{"compound": "BaCuFeO₃", "space_group": "Cmce, orthorhombic", "method": "r2SCAN+U", "unit-cell volume (Z = 16) [Å³]": 1605}
{"compound": "Cd₃Se₂Te", "space_group": "Imm2, orthorhombic", "method": "MACE-MPA-0 (machine-learned potential)", "unit-cell volume (Z = 2) [Å³]": 386.8}
{"compound": "Ti₆CN₅", "space_group": "P-3m1, trigonal", "method": "HSE06 hybrid DFT", "unit-cell volume (12 atoms) [Å³]": 113.0}
{"compound": "Ca₃Zn₄Ga₂", "space_group": "C2/m, monoclinic", "method": "r2SCAN meta-GGA", "unit-cell volume (Z = 2) [Å³]": 380.9}
{"compound": "InAgO", "space_group": "Cmme, orthorhombic", "method": "PW91", "unit-cell volume (Z = 4) [Å³]": 226.7}
{"compound": "Pb₅Si₂C", "space_group": "Cmm2, orthorhombic", "method": "HSE06 hybrid DFT", "unit-cell volume (16 atoms) [Å³]": 431.5}
{"compound": "K₂Ti₄O₉", "space_group": "C2/m, monoclinic", "method": "DFT (PBEsol)", "unit-cell volume (Z = 4) [Å³]": 791.0}
{"compound": "CuInSnTeSe₃", "space_group": "P1, triclinic", "method": "DFT (PBEsol)", "unit-cell volume [Å³]": 190.9, "number of atoms in the cell": 7}
{"compound": "SrCaNBr", "space_group": "P-3m1, trigonal", "method": "rev-vdW-DF2", "unit-cell volume (Z = 2) [Å³]": 177.5, "volume per atom [Å³]": 22.19}
{"compound": "LaNiSn3", "space_group": "Pm-3m", "method": "r2SCAN meta-GGA", "unit-cell volume (Z = 1) [Å³]": 126.0}
{"compound": "Lu₃La₃Ga₂O₁₀", "space_group": "Fmm2, orthorhombic", "method": "DFT (PBEsol)", "unit-cell volume [Å³]": 996.6, "number of atoms in the cell": 72}
{"compound": "ReNa2Cl6", "space_group": "R-3", "method": "rVV10", "remark": "not the ground state", "unit-cell volume (hexagonal axes, 27 atoms) [Å³]": 653.9}
{"compound": "Cd₄Mg₂Se₃STe₂", "space_group": "C2, monoclinic", "method": "r2SCAN meta-GGA", "unit-cell volume [Å³]": 708.0, "number of atoms in the cell": 24, "volume per atom [Å³]": 29.50}
{"compound": "Ni3Fe", "space_group": "Pmmn", "method": "DFT (PBE)", "unit-cell volume (Z = 2) [Å³]": 88.73, "volume per atom [Å³]": 11.09}
{"compound": "Ga2NP", "space_group": "R3m", "method": "r2SCAN+SOC", "unit-cell volume (hexagonal axes, 24 atoms) [Å³]": 373.9, "volume per atom [Å³]": 15.58}
{"compound": "Cd₃ZnSe₄", "space_group": "P3m1, trigonal", "method": "PET-OMAD-S (machine-learned potential)", "unit-cell volume (8 atoms) [Å³]": 213.5, "volume per atom [Å³]": 26.68}
{"compound": "α-Ta2C", "space_group": "P-3m1", "method": "revPBE", "unit-cell volume (3 atoms) [Å³]": 42.30}
{"compound": "CaLaAuGa", "space_group": "F-43m, cubic", "method": "HSEsol", "unit-cell volume (Z = 4) [Å³]": 400.5}
{"compound": "YAl₂Sc₄N₇", "space_group": "C2/m, monoclinic", "method": "DFT (PBE)", "unit-cell volume (28 atoms) [Å³]": 314.8}
{"compound": "Ge₂TeSe", "space_group": "R3m, rhombohedral", "method": "r2SCAN meta-GGA", "unit-cell volume (hexagonal axes) [Å³]": 330.2, "number of formula units Z": 3}
{"compound": "MgY₃C", "space_group": "Pm-3m, cubic", "method": "MACE-MPA-0 (machine-learned potential)", "unit-cell volume [Å³]": 122.6, "number of atoms in the cell": 5, "volume per atom [Å³]": 24.52}
{"compound": "RhCoNi2Cu2", "space_group": "Cm", "method": "MACE-MPA-0 (machine-learned potential)", "unit-cell volume [Å³]": 143.9, "number of atoms in the cell": 12}
{"compound": "Re₃Co₅", "space_group": "Pmm2, orthorhombic", "method": "DFT (PBEsol)", "unit-cell volume [Å³]": 96.03, "number of formula units Z": 1}
{"compound": "Ag₂ZnF₄", "space_group": "Aem2, orthorhombic", "method": "PET-MAD-S 1.6 (machine-learned potential)", "unit-cell volume (28 atoms) [Å³]": 439.8, "volume per atom [Å³]": 15.71}
{"compound": "MgHfPt₄Si₂", "space_group": "Amm2, orthorhombic", "method": "r2SCAN meta-GGA", "unit-cell volume [Å³]": 252.0, "number of atoms in the cell": 16}
{"compound": "MoCrAsP3", "space_group": "Cm", "method": "r2SCAN+rVV10", "unit-cell volume [Å³]": 170.3, "number of atoms in the cell": 12}
{"compound": "Cs3BaH5", "space_group": "P-3m1", "method": "DFT-LDA", "unit-cell volume (Z = 2) [Å³]": 435.1, "volume per atom [Å³]": 24.17}
{"compound": "Sr₂RuSnO₆", "space_group": "I4/m, tetragonal", "method": "DFT (PBEsol)", "unit-cell volume [Å³]": 252.7, "number of atoms in the cell": 20}
{"compound": "Hf₂ZrSnSe₈", "space_group": "P3m1, trigonal", "method": "r2SCAN+D3(BJ)-ATM", "unit-cell volume (12 atoms) [Å³]": 310.0}
{"compound": "beta-Nb₂N", "space_group": "P-31m, trigonal", "method": "PET-OMat-S (machine-learned potential)", "unit-cell volume [Å³]": 124.2, "number of formula units Z": 3}
{"compound": "TaNb₂O₅", "space_group": "P-1, triclinic", "method": "r2SCAN meta-GGA", "unit-cell volume (80 atoms) [Å³]": 1034}
{"compound": "Rb₂Zn₂OS₂", "space_group": "C2/m, monoclinic", "method": "MACE-MPA-0 (machine-learned potential)", "unit-cell volume [Å³]": 322.0, "number of atoms in the cell": 14}